We ran r2SCAN+rVV10 on delafossite AlAgO2 (space group R-3m) and found that its ΔH_f is -2.22 eV atom⁻¹.

We ran GW (G0W0@r2SCAN) on CaBi2HfO6 (space group R3) (-2.4% biaxial strain in the (0001) plane) and found that its computed band-gap energy is 4.42 eV.

We ran hybrid DFT (HSE06) on InLuY2Mg2 (space group P-3m1) and found that its computed band-gap energy is 0.00 eV.

We ran HSE06 + spin-orbit coupling on electrons in BaLaAuS3 (space group Cmcm) and found that its Seebeck coefficient α for a doping density of 1e+18/cm³ at 900 K is -651 uV/K, its Seebeck coefficient α for a doping density of 1e+19/cm³ at 900 K is -454 uV/K, its Seebeck coefficient α for a doping density of 1e+20/cm³ at 900 K is -261 uV/K and its Seebeck coefficient α for a doping density of 1e+21/cm³ at 900 K is -96 uV/K.

We ran DFT (r2SCAN) on Nb2Fe3Ru (space group R-3m) and found that its partial DOS of Nb 4d states at E_F per eV and Nb atom is 0.82, its partial DOS of Fe 3d states at E_F per eV and Fe atom is 0.56 and its partial DOS of Ru 4d states at E_F per eV and Ru atom is 0.64.

We ran DFT (r2SCAN) on Sc5Rh3 (space group P63/mcm) and found that its C_abs/V of a small sphere in water (400–700 nm) is 13 μm²/μm³ and its C_abs/V of a small sphere in water (700–1350 nm) is 4.8 μm²/μm³.

We ran r2SCAN+rVV10 on C13H32Br2N2O2 (space group P1) and found that its distance to the convex hull is 102 meV/atom, its cohesive energy per atom is 4.08 eV atom⁻¹ and its theoretical density is 1.54 g cm⁻³.

When AlNbTi (space group Pnma) is calculated with DFT (r2SCAN), the mean imaginary part of the interband dielectric function from 800 to 2500 nm is 42.

When Rb3Pb2PaSe6 (space group C2/m) is calculated with r2SCAN+rVV10, the rubidium 4p occupation number per atom is 6.0, the Rb 4p-band center vs. VBM (occupied states) is -10.65 eV, the lead 6s occupation number per atom is 1.9, the Pb 6s-band center vs. VBM (occupied states) is -6.65 eV, the lead 6p occupation number per atom is 1.6 and the protactinium 6d occupation number per atom is 2.7.

When Ca6Co(CN2)2N3 (space group P21212) (at 300 K) is calculated with DFT (r2SCAN), the isochoric volumetric heat capacity is 2.16 MJ/(m³ K).

We ran rev-vdW-DF2 on ordered YInSe0.5S2.5 (space group Cm) and found that its volume per atom is 25.9 Å3/atom.

When Pd5BaGe2 (space group Immm) is calculated with DFT (r2SCAN), the bandwidth of hyperbolic dispersion is 0.00 eV and the mean imaginary part of the interband dielectric function from 800 to 2500 nm is 30.